Computed values

r2SCAN with spin–orbit coupling predicts that holes in wurtzite BeS in P63mc, no. 186 has a maximum S²σ/τ at 300 K of 8.0 ×10¹⁰ W/(m K² s), a maximum S²σ/τ at 600 K of 28 ×10¹⁰ W/(m K² s) and a maximum S²σ/τ at 900 K of 55 ×10¹⁰ W/(m K² s).

DFT-r2SCAN gives lanthanum cobalt carbide (La4Co3C5) in C2/m, no. 12 a plasma energy of 1.40 eV, a Fermi-surface rms average of vF of 1.63 ×10⁵ m/s, a product of resistivity and mean free path of 43.7 ×10⁻¹⁶ Ω m², a smallest intraband plasma frequency of 1.12 eV, a plasma frequency along the direction where it is highest of 1.69 eV and a best-axis ρλ of 31.4 ×10⁻¹⁶ Ω m².

mBEEF gives RhCo3Ni2Ga6 intermetallic in I4/mmm, no. 139 (remark: doubtful: it includes the strain energy of another functional's geometry) a formation energy from the elements of -0.46 eV per atom.

DFT-r2SCAN gives Ti4C3N in Pm-3m, no. 221 a superconducting gap Δ of 0.048 meV, a superconducting London penetration depth of 48 nm, a ξ of 2100 nm, a Sommerfeld constant γ including the electron-phonon factor (1 + λ) of 5.5 mJ/(K² mol of formula units), a DOS at EF summed over both spin channels of 0.21 per eV per atom and a free-carrier plasma frequency of 4.8 eV.

r2SCAN with spin–orbit coupling predicts that holes in Ga3CuAs2Se2 in P-4m2, no. 115 (remark: The undoped crystal's own electrons and holes change the coefficient by 10 μV/K or more up to 10¹⁹ per cm³ at 600 K and up to 10²⁰ at 900 K, and the second set's often at heavier doping and lower temperature too. Those values, of which some even have their sign reversed, hang on the gap, and on giving electrons and holes the same relaxation time. r2SCAN usually makes a gap too narrow. HSE06 gives these bands a gap of 0.91 eV) has a S (900 K, doping 1e+18 cm⁻³) of -134 uV/K, a S (900 K, doping 1e+19 cm⁻³) of 50 uV/K, a S (900 K, doping 1e+20 cm⁻³) of 302 uV/K and a S (900 K, doping 1e+21 cm⁻³) of 146 uV/K.

DFT-HSE06 predicts that the (0001) surface plane of strontium silver arsenide (SrAgAs) in P63/mmc, no. 194 (terminated by a half-occupied layer of Sr over AgAs, from the bulk band edges) (remark: The ionisation energy lies outside the usual range, so it may be wrong) has a surface ionization energy of 1.27 eV.

r2SCAN+U gives magnesium iron gallium oxide (MgFeGaO4) in Imma, no. 74 a valence-band separation Ev1 − Ev2 within the VBM spin channel of 0.25 eV.

r2SCAN+rVV10 shifted to the HSE06 gap gives C15H12BF4N3O in P-1, no. 2 a principal refractive index at 589 nm (43° from a) of 1.52, a refractive index at 589 nm at 20° to the c axis of 2.08 and an index of refraction at 26° to the b-axis for a wavelength of 589 nm of 2.23.

r2SCAN with spin–orbit coupling gives silver tin telluride (Ag2SnTe3) in Cmc21, no. 36 (remark: The undoped crystal's own electrons and holes change the coefficient by 10 μV/K or more up to 10¹⁸ per cm³ at 300 K, up to 10¹⁹ at 600 K and up to 10²⁰ at 900 K, and the second set's often at heavier doping and lower temperature too. Those values, of which some even have their sign reversed, hang on the gap, and on giving electrons and holes the same relaxation time. r2SCAN usually makes a gap too narrow. HSE06 gives these bands a gap of 0.38 eV) a conductivity-to-relaxation-time ratio (undoped, a direction, 300 K) of 0.099 ×10¹⁸ per Ω m s, a conductivity-to-relaxation-time ratio (undoped, a direction, 600 K) of 0.52 ×10¹⁸ per Ω m s, a conductivity-to-relaxation-time ratio (undoped, a direction, 900 K) of 1.3 ×10¹⁸ per Ω m s, an intrinsic σ/τ along b at 300 K of 0.13 ×10¹⁸ per Ω m s, an intrinsic σ/τ along b at 600 K of 0.67 ×10¹⁸ per Ω m s and an intrinsic σ/τ along b at 900 K of 1.9 ×10¹⁸ per Ω m s.

DFT-PBEsol gives HfNbF6 in Fm-3m (remark: doubtful: the cells may be in different spin or electronic states, so their differences needn't come from the stated change) a min. optical phonon freq. at Γ (imag. as negative) of 78.77 cm-1.

PET-OMat-S (machine-learned potential) predicts that RuIr2CuAl4 intermetallic in P4mm, no. 99 has a bulk modulus of 187 GPa.

DFT-r2SCAN gives HgTl2Pb2 intermetallic in I4/mmm, no. 139 a DOS at EF of 0.39 per eV per atom.

DFT-r2SCAN gives Ba4Sb2S in I4/mmm, no. 139 a conduction-band effective mass of 0.32 m_0.

r2SCAN+rVV10 gives cesium sodium cerium selenide (CsNaCeSe3) in P21/m, no. 11 a calculated bandgap energy of 1.09 eV.

DFT-r2SCAN gives CaThP2O8 in P-1, no. 2 a per-atom electron population of the occupied Th(6d) states of 1.3, an occupied Th 6d band center relative to the valence band maximum of -3.74 eV, a per-atom electron population of the occupied Th(5f) states of 0.5, an occupied Th 5f band center relative to the valence band maximum of -2.39 eV, a per-atom electron population of the occupied P(3p) states of 1.0 and an occupied P 3p band center relative to the valence band maximum of -4.90 eV.

DFT-r2SCAN predicts that Ca2La3Ni2 intermetallic in C2/m, no. 12 has a R at λ = 450 nm of 54 %, a R at λ = 550 nm of 56 %, a R at λ = 633 nm of 58 % and a R at λ = 650 nm of 59 %.

DFT-r2SCAN gives ordered Ba0.5Ca0.5Au in P4/mmm, no. 123 a per-atom electron population of the occupied Ba(5p) states of 6.0, a normalized first moment of the occupied Ba 5p projected density of states about EF of -14.33 eV, a per-atom electron population of the occupied Au(5d) states of 9.8 and a normalized first moment of the occupied Au 5d projected density of states about EF of -4.69 eV.

DFT-r2SCAN predicts that cobalt chromium telluride (Co2CrTe6) in R3, no. 146 has an average net Bader charge per Co atom of 0.18 e, an average net Bader charge per Cr atom of 0.91 e and an average net Bader charge per Te atom of -0.21 e.

DFT-r2SCAN predicts that K3C2O6 in Pnnm, no. 58 has a N_2p(EF) of C in states/(eV·C atom) of 0.00 and a N_2p(EF) of O in states/(eV·O atom) of 1.41.

r2SCAN with spin–orbit coupling gives electrons in Bi2Ti2O7 in Fd-3m a S (300 K, doping 1e+18 cm⁻³) of -659 uV/K, a S (300 K, doping 1e+19 cm⁻³) of -461 uV/K, a S (300 K, doping 1e+20 cm⁻³) of -271 uV/K and a S (300 K, doping 1e+21 cm⁻³) of -116 uV/K.

DFT-r2SCAN predicts that MoAl3 intermetallic in C2/m, no. 12 (temp. 600 K) has a 50% quantile of the κL-weighted phonon frequency distribution of 101 cm-1 and a 90% quantile of the κL-weighted phonon frequency distribution of 245 cm-1.

r2SCAN with spin–orbit coupling predicts that holes in OsSbTe in P21/c, no. 14 (remark: The undoped crystal's own electrons and holes change the coefficient by 10 μV/K or more up to 10¹⁹ per cm³ at 900 K, and the second set's often at heavier doping and lower temperature too. Those values hang on the gap, and on giving electrons and holes the same relaxation time. r2SCAN usually makes a gap too narrow. HSE06 gives these bands a gap of 1.34 eV) has a S (600 K, doping 1e+18 cm⁻³) of 720 uV/K, a S (600 K, doping 1e+19 cm⁻³) of 524 uV/K, a S (600 K, doping 1e+20 cm⁻³) of 328 uV/K and a S (600 K, doping 1e+21 cm⁻³) of 145 uV/K.

DFT-r2SCAN predicts that ZrNiAuIn in F-43m has a CIELAB lightness L* of 73, an a* of -5, a CIELAB b* of -2 and a chroma in the CIE L*a*b* colour space of 5.

DFT-r2SCAN predicts that AlInMnCrTi4 in Pmm2, no. 25 has a shear modulus μ of 59 GPa and a modulus of elasticity of 149 GPa.